Calculated properties

[r2SCAN meta-GGA] Co2Ge3 (C2/c): bulk modulus = 131 GPa
[r2SCAN meta-GGA] Co2NiB (C2), C incorporated on the B sublattice (CB), substitution level 1/8: density of states within about 0.4 eV of the Fermi level = 0.711 states/eV per atom, spin polarisation near the Fermi level = -49.97 %, net spin moment of the cell = 25.58 μB, largest spin moment on one atom = 1.745 μB
[HSE06 + spin-orbit coupling] WMo3Te2Se6 (P3m1), hole-type charge carriers: Seebeck coefficient at 900 K (doping 1e+19 per cm³) = 427 μV/K, Seebeck coefficient at 900 K (doping 1e+20 per cm³) = 269 μV/K, Seebeck coefficient at 900 K (doping 1e+21 per cm³) = 89 μV/K
[r2SCAN meta-GGA] La2Co3Sn5 (Ibam), 119Sn Mössbauer spectrum: mean isomer shift against CaSnO3 or SnO2 = 1.90 mm/s